Computed values

When PbPd2O4 [#88] is calculated with Meep, on r²SCAN, the dense L/S contrast of the mask is 98.6 % and the mask-induced best-focus difference between two pitches is 6.1 nm.
When Ti3V2Ge3 [#193] is calculated with Meep, on r²SCAN, the dense L/S contrast of the mask is 95.6 % and the mask-induced best-focus difference between two pitches is 5.6 nm.